Calculated properties

crystal & symmetry & case & functional & lowest q = 0 optical phonon frequency ν_opt (minus sign if imaginary) [cm^-1] \\
\hline
TiNbO4 & I-4m2, #119 & -1% [001] uniaxial strain & GGA-PBEsol & 130.5 \\
RbBiCl3F & Cm, #8 & - & HSE & 32.27 \\